{"formula": "Z-phase TaCrN", "sg": "P4/nmm", "xc": "r2SCAN meta-GGA", "cell volume [Å³]": 66.16, "number of atoms in the cell": 6}
{"formula": "C10H10F6IN2P", "sg": "C2/m", "xc": "rVV10", "unit cell volume (Z = 2) [Å³]": 708.1, "volume per atom [Å³]": 11.80}
{"formula": "TiNbMoIr", "sg": "F-43m", "xc": "DFT (PBEsol)", "conventional cell volume (Z = 4) [Å³]": 246.2}
{"formula": "MoCl3", "sg": "Pm-3m", "xc": "r2SCAN+U+rVV10", "cell volume V [Å³]": 118.1, "number of formula units Z": 1}
{"formula": "La2FeAlO6", "sg": "P4/mmm", "xc": "PET-OMat-S (machine-learned potential)", "unit cell volume [Å³]": 113.2, "number of atoms in the cell": 10}
{"formula": "Co2NbGe2", "sg": "P4/mbm", "xc": "DFT (PBEsol)", "volume of the conventional unit cell (10 atoms) [Å³]": 129.5, "volume per atom [Å³]": 12.95}
{"formula": "BaPb2Ti3O9", "sg": "P3m1", "xc": "MACE-MPA-0 (machine-learned potential)", "cell volume V [Å³]": 197.0, "number of atoms in the cell": 15}
{"formula": "Sc", "sg": "Fm-3m", "xc": "WC", "unit-cell volume (4 atoms) [Å³]": 94.29}
{"formula": "Ga3AsSb2", "sg": "P3m1", "xc": "PET-OMat-S (machine-learned potential)", "volume of the unit cell [Å³]": 167.7, "number of atoms in the cell": 6, "volume per atom [Å³]": 27.95}
{"formula": "TiGe", "sg": "P6_3/mmc", "xc": "PET-OMAD-S (machine-learned potential)", "volume of the conventional unit cell [Å³]": 69.52, "number of formula units Z": 2}
{"formula": "Pt8PTe7", "sg": "R3m", "xc": "r2SCAN meta-GGA", "unit cell volume (hexagonal axes) [Å³]": 1122, "number of atoms in the cell": 48, "volume per atom [Å³]": 23.38}
{"formula": "ZnSc4N3", "sg": "P6_3/mmc", "xc": "r2SCAN meta-GGA", "unit cell volume [Å³]": 217.3, "number of atoms in the cell": 16, "volume per atom [Å³]": 13.58}
{"formula": "Li4(BH4)Cl3", "sg": "Cc", "xc": "r2SCAN meta-GGA", "unit-cell volume (48 atoms) [Å³]": 683.5, "volume per atom [Å³]": 14.24}
{"formula": "Y2Rh3Ge", "sg": "R-3m", "xc": "BEEF-vdW", "volume of the unit cell (hexagonal axes) [Å³]": 327.1, "number of atoms in the cell": 18, "volume per atom [Å³]": 18.17}
{"formula": "LiWN2", "sg": "R3m", "xc": "r2SCAN meta-GGA", "cell volume (hexagonal axes) [Å³]": 116.9, "number of atoms in the cell": 12, "volume per atom [Å³]": 9.740}
{"formula": "Y3CdO", "sg": "Pm-3m", "xc": "DFT (PBEsol)", "unit cell volume (Z = 1) [Å³]": 105.5, "volume per atom [Å³]": 21.10}
{"formula": "D022 TiAl3", "xc": "r2SCAN meta-GGA", "cell volume (8 atoms) [Å³]": 125.0}
{"formula": "wurtzite-kesterite Ag2ZnSiS4", "xc": "r2SCAN meta-GGA", "conventional cell volume [Å³]": 332.8, "number of formula units Z": 2}
{"formula": "ScNiCu", "sg": "Imma", "xc": "PET-OMat-S (machine-learned potential)", "unit cell volume [Å³]": 172.2, "number of formula units Z": 4}
{"formula": "cubic antiperovskite Ca3NP", "xc": "PBE+D3", "volume of the unit cell [Å³]": 102.3, "number of formula units Z": 1}
{"formula": "As2O5", "sg": "C2/c", "xc": "HSE06 hybrid DFT", "volume of the conventional unit cell (Z = 4) [Å³]": 343.3}
{"formula": "La3PdAl3Si2", "sg": "P-62m", "xc": "HSE06 hybrid DFT", "unit cell volume [Å³]": 198.7, "number of atoms in the cell": 9}
{"formula": "BaGeF4", "sg": "P4/mmm", "xc": "SevenNet-l3i5 (machine-learned potential)", "unit cell volume [Å³]": 102.3, "number of formula units Z": 1, "volume per atom [Å³]": 17.05}
{"formula": "Ir6PbGe", "sg": "P-6m2", "xc": "SevenNet-l3i5 (machine-learned potential)", "unit cell volume [Å³]": 125.1, "number of formula units Z": 1}
{"formula": "SrAg2Se2", "sg": "P-3m1", "xc": "PET-OMAD-S (machine-learned potential)", "unit cell volume [Å³]": 118.6, "number of formula units Z": 1, "volume per atom [Å³]": 23.72}
{"formula": "GdGa3O6", "sg": "Cm", "xc": "MACE-MPA-0+D3(BJ) (machine-learned potential)", "unit cell volume (20 atoms) [Å³]": 246.0}
{"formula": "Hg3SeTe2", "sg": "I-4m2", "xc": "DFT (PBEsol)", "unit cell volume [Å³]": 390.6, "number of atoms in the cell": 12, "volume per atom [Å³]": 32.55}
{"formula": "LaCd3", "sg": "P6_3/mmc", "xc": "r2SCAN meta-GGA", "volume of the unit cell [Å³]": 207.8, "number of formula units Z": 2}
{"formula": "B2 YAg", "xc": "MS2", "unit cell volume [Å³]": 47.18, "number of formula units Z": 1}
{"formula": "Na2PrTe2F", "sg": "Cmmm", "xc": "SevenNet-0 (machine-learned potential)", "unit cell volume (Z = 2) [Å³]": 383.5}
{"formula": "CsRb2Bi", "sg": "Fm-3m", "xc": "r2SCAN meta-GGA", "cell volume V [Å³]": 747.7, "number of atoms in the cell": 16}
{"formula": "K2Zr11NbTe8", "sg": "Pmma", "xc": "r2SCAN meta-GGA", "cell volume (Z = 2) [Å³]": 1263, "volume per atom [Å³]": 28.71}